tetragonal Ga2SiTe (I-42d, tetragonal), evaluated at temperature T = 600 K by r2SCAN+rVV10 -> κ_L,a 5.8 W m-1 K-1, b-axis lattice thermal conductivity 5.8 W m-1 K-1, lattice part of the thermal conductivity along c 5.1 W m-1 K-1
Ca5Ir3O12 (P-62m), at 600 K by r²SCAN (remark: metallic, and in good metals electrons carry most of the heat; the lattice part leaves out scattering by electrons, so may be too high) -> κ_L 5.2 W m-1 K-1, lattice thermal conductivity κ_pure of isotopically pure material 5.2 W m-1 K-1, lattice thermal conductivity including grain-boundary scattering (100 nm grains) 4.3 W m-1 K-1, lattice thermal diffusivity 1.7 mm²/s, volumetric specific heat at constant volume 3.16 MJ/(m³ K), anharmonic linewidth/frequency (heat-capacity-weighted, %) 2.9
La3Si2O8Cl (C2/c), at 600 K by r²SCAN -> κ_L,a 1.0 W m-1 K-1, b-axis lattice thermal conductivity 0.97 W m-1 K-1, lattice part of the thermal conductivity along c 1.3 W m-1 K-1
rhombohedral MnAl2TiO6 (R3, rhombohedral), evaluated at temperature T = 600 K by r2SCAN+U -> κ_L 4.9 W m-1 K-1, lattice thermal conductivity κ_pure of isotopically pure material 4.9 W m-1 K-1, lattice thermal conductivity including grain-boundary scattering (100 nm grains) 3.8 W m-1 K-1, lattice thermal diffusivity 1.3 mm²/s, volumetric specific heat at constant volume 3.94 MJ/(m³ K), anharmonic linewidth/frequency (heat-capacity-weighted, %) 3.9
FeGeO3 clinopyroxene (C2/c), at 300 K by r2SCAN+U -> κ_L,a 6.5 W m-1 K-1, b-axis lattice thermal conductivity 6.2 W m-1 K-1, lattice part of the thermal conductivity along c 8.9 W m-1 K-1
MnCrVS4 (Cm), at 300 K by r²SCAN -> κ_L 3.7 W m-1 K-1, lattice thermal conductivity κ_pure of isotopically pure material 3.7 W m-1 K-1, lattice thermal conductivity including grain-boundary scattering (100 nm grains) 2.6 W m-1 K-1, lattice thermal diffusivity 1.7 mm²/s, volumetric specific heat at constant volume 2.19 MJ/(m³ K), anharmonic linewidth/frequency (heat-capacity-weighted, %) 2.1
rhombohedral HfNb3O6 (R-3, rhombohedral), evaluated at temperature T = 300 K by r²SCAN -> κ_L 13 W m-1 K-1, lattice thermal conductivity κ_pure of isotopically pure material 13 W m-1 K-1, lattice thermal conductivity including grain-boundary scattering (100 nm grains) 5.6 W m-1 K-1, lattice thermal diffusivity 5.9 mm²/s, volumetric specific heat at constant volume 2.29 MJ/(m³ K), anharmonic linewidth/frequency (heat-capacity-weighted, %) 0.90
orthorhombic PtGeS (Pca21, orthorhombic), evaluated at temperature T = 600 K by r²SCAN -> κ_L,a 11 W m-1 K-1, b-axis lattice thermal conductivity 8.9 W m-1 K-1, lattice part of the thermal conductivity along c 12 W m-1 K-1
Na3GaB4O9 (P21/m), at 600 K by r²SCAN -> κ_L,a 1.3 W m-1 K-1, b-axis lattice thermal conductivity 2.0 W m-1 K-1, lattice part of the thermal conductivity along c 2.0 W m-1 K-1
triclinic Ba2CoF6 (P-1, triclinic), evaluated at temperature T = 300 K by r2SCAN+U -> κ_L,a 1.7 W m-1 K-1, b-axis lattice thermal conductivity 1.6 W m-1 K-1, lattice part of the thermal conductivity along c 1.1 W m-1 K-1
orthorhombic HfZrGa (Fmmm, orthorhombic), evaluated at temperature T = 300 K by r²SCAN (remark: metallic, and in good metals electrons carry most of the heat; the lattice part leaves out scattering by electrons, so may be too high) -> κ_L,a 8.7 W m-1 K-1, b-axis lattice thermal conductivity 7.3 W m-1 K-1, lattice part of the thermal conductivity along c 7.7 W m-1 K-1
rhombohedral Cu2Cr3SnS8 (R-3m, rhombohedral), evaluated at temperature T = 600 K by r²SCAN (remark: metallic, and in good metals electrons carry most of the heat; the lattice part leaves out scattering by electrons, so may be too high) -> κ_L,a 5.7 W m-1 K-1, b-axis lattice thermal conductivity 5.7 W m-1 K-1, lattice part of the thermal conductivity along c 5.8 W m-1 K-1
tetragonal CaMn2F6 (P42/mnm, tetragonal), evaluated at temperature T = 300 K by r2SCAN+U -> κ_L 4.5 W m-1 K-1, lattice thermal conductivity κ_pure of isotopically pure material 4.5 W m-1 K-1, lattice thermal conductivity including grain-boundary scattering (100 nm grains) 3.9 W m-1 K-1, lattice thermal diffusivity 1.7 mm²/s, volumetric specific heat at constant volume 2.60 MJ/(m³ K), anharmonic linewidth/frequency (heat-capacity-weighted, %) 3.8
elpasolite Rb2NaAlF6, evaluated at temperature T = 300 K by r²SCAN -> κ_L 2.9 W m-1 K-1, lattice thermal conductivity κ_pure of isotopically pure material 2.9 W m-1 K-1, lattice thermal conductivity including grain-boundary scattering (100 nm grains) 2.3 W m-1 K-1, lattice thermal diffusivity 1.2 mm²/s, volumetric specific heat at constant volume 2.51 MJ/(m³ K), anharmonic linewidth/frequency (heat-capacity-weighted, %) 4.0
hexagonal Ca2Sn3O8 (P63mc, hexagonal), evaluated at temperature T = 300 K by r²SCAN -> κ_L 6.4 W m-1 K-1, lattice thermal conductivity κ_pure of isotopically pure material 6.5 W m-1 K-1, lattice thermal conductivity including grain-boundary scattering (100 nm grains) 4.0 W m-1 K-1, lattice thermal diffusivity 2.8 mm²/s, volumetric specific heat at constant volume 2.26 MJ/(m³ K), anharmonic linewidth/frequency (heat-capacity-weighted, %) 1.5
monoclinic La4N2Te2Se (C2/m, monoclinic), evaluated at temperature T = 600 K by r2SCAN+rVV10 -> κ_L 1.5 W m-1 K-1, lattice thermal conductivity κ_pure of isotopically pure material 1.5 W m-1 K-1, lattice thermal conductivity including grain-boundary scattering (100 nm grains) 1.3 W m-1 K-1, lattice thermal diffusivity 0.99 mm²/s, volumetric specific heat at constant volume 1.48 MJ/(m³ K), anharmonic linewidth/frequency (heat-capacity-weighted, %) 3.2
monoclinic CuCrZrS4 (Cm, monoclinic), evaluated at temperature T = 300 K by r²SCAN -> κ_L,a 2.3 W m-1 K-1, b-axis lattice thermal conductivity 4.6 W m-1 K-1, lattice part of the thermal conductivity along c 3.1 W m-1 K-1
β-PbO2, evaluated at temperature T = 300 K by r²SCAN -> κ_L,a 12 W m-1 K-1, b-axis lattice thermal conductivity 12 W m-1 K-1, lattice part of the thermal conductivity along c 15 W m-1 K-1
trigonal MnS2 (P-3m1, trigonal), evaluated at temperature T = 300 K by r2SCAN+rVV10 -> κ_L 40 W m-1 K-1, lattice thermal conductivity κ_pure of isotopically pure material 41 W m-1 K-1, lattice thermal conductivity including grain-boundary scattering (100 nm grains) 22 W m-1 K-1, lattice thermal diffusivity 20 mm²/s, volumetric specific heat at constant volume 2.00 MJ/(m³ K), anharmonic linewidth/frequency (heat-capacity-weighted, %) 0.37
monoclinic Y2O(CN2)2 (C2/c, monoclinic), evaluated at temperature T = 600 K by r²SCAN -> κ_L,a 2.2 W m-1 K-1, b-axis lattice thermal conductivity 2.3 W m-1 K-1, lattice part of the thermal conductivity along c 2.8 W m-1 K-1
monoclinic BiTeSe (C2/m, monoclinic), evaluated at temperature T = 600 K by r2SCAN+rVV10 -> κ_L,a 0.56 W m-1 K-1, b-axis lattice thermal conductivity 1.2 W m-1 K-1, lattice part of the thermal conductivity along c 0.62 W m-1 K-1
Zn3WN4 (Pmn21), at 600 K by r²SCAN -> κ_L,a 16 W m-1 K-1, b-axis lattice thermal conductivity 14 W m-1 K-1, lattice part of the thermal conductivity along c 18 W m-1 K-1
RbKNa2S2 (P4mm), at 300 K by r2SCAN+rVV10 -> κ_L,a 1.9 W m-1 K-1, b-axis lattice thermal conductivity 1.9 W m-1 K-1, lattice part of the thermal conductivity along c 1.3 W m-1 K-1
tetragonal GdBi2O4I (P4/mmm, tetragonal), evaluated at temperature T = 300 K by r²SCAN -> κ_L 5.9 W m-1 K-1, lattice thermal conductivity κ_pure of isotopically pure material 5.9 W m-1 K-1, lattice thermal conductivity including grain-boundary scattering (100 nm grains) 4.3 W m-1 K-1, lattice thermal diffusivity 3.1 mm²/s, volumetric specific heat at constant volume 1.92 MJ/(m³ K), anharmonic linewidth/frequency (heat-capacity-weighted, %) 3.0
Cu2HgSiSeS3 (Cm), at 300 K by r²SCAN -> κ_L 1.3 W m-1 K-1, lattice thermal conductivity κ_pure of isotopically pure material 1.3 W m-1 K-1, lattice thermal conductivity including grain-boundary scattering (100 nm grains) 0.86 W m-1 K-1, lattice thermal diffusivity 0.68 mm²/s, volumetric specific heat at constant volume 1.87 MJ/(m³ K), anharmonic linewidth/frequency (heat-capacity-weighted, %) 4.2
norrishite (KLiMn2Si4O12), evaluated at temperature T = 600 K by r2SCAN+U -> κ_L 3.2 W m-1 K-1, lattice thermal conductivity κ_pure of isotopically pure material 3.2 W m-1 K-1, lattice thermal conductivity including grain-boundary scattering (100 nm grains) 3.0 W m-1 K-1, lattice thermal diffusivity 1.0 mm²/s, volumetric specific heat at constant volume 3.06 MJ/(m³ K), anharmonic linewidth/frequency (heat-capacity-weighted, %) 7.5
La4O4SeS2 (Amm2), at 300 K by r²SCAN -> κ_L,a 6.9 W m-1 K-1, b-axis lattice thermal conductivity 8.0 W m-1 K-1, lattice part of the thermal conductivity along c 3.9 W m-1 K-1
orthorhombic YAgSe2 (P212121, orthorhombic), evaluated at temperature T = 300 K by r²SCAN -> κ_L,a 0.92 W m-1 K-1, b-axis lattice thermal conductivity 0.79 W m-1 K-1, lattice part of the thermal conductivity along c 0.94 W m-1 K-1
rhombohedral La3BiS6 (R-3, rhombohedral), evaluated at temperature T = 300 K by r2SCAN+rVV10 -> κ_L 2.6 W m-1 K-1, lattice thermal conductivity κ_pure of isotopically pure material 2.6 W m-1 K-1, lattice thermal conductivity including grain-boundary scattering (100 nm grains) 1.6 W m-1 K-1, lattice thermal diffusivity 2.0 mm²/s, volumetric specific heat at constant volume 1.33 MJ/(m³ K), anharmonic linewidth/frequency (heat-capacity-weighted, %) 2.1
orthorhombic Mn3V2O8, evaluated at temperature T = 300 K by r2SCAN+U -> κ_L 4.1 W m-1 K-1, lattice thermal conductivity κ_pure of isotopically pure material 4.1 W m-1 K-1, lattice thermal conductivity including grain-boundary scattering (100 nm grains) 2.8 W m-1 K-1, lattice thermal diffusivity 1.5 mm²/s, volumetric specific heat at constant volume 2.66 MJ/(m³ K), anharmonic linewidth/frequency (heat-capacity-weighted, %) 2.8
beta-AgVO3 (Cm, monoclinic), evaluated at temperature T = 300 K by r²SCAN -> κ_L,a 0.92 W m-1 K-1, b-axis lattice thermal conductivity 2.3 W m-1 K-1, lattice part of the thermal conductivity along c 0.82 W m-1 K-1
tetragonal MgInAlO4 (P4122, tetragonal), evaluated at temperature T = 300 K by r²SCAN -> κ_L 19 W m-1 K-1, lattice thermal conductivity κ_pure of isotopically pure material 19 W m-1 K-1, lattice thermal conductivity including grain-boundary scattering (100 nm grains) 9.2 W m-1 K-1, lattice thermal diffusivity 6.9 mm²/s, volumetric specific heat at constant volume 2.76 MJ/(m³ K), anharmonic linewidth/frequency (heat-capacity-weighted, %) 1.0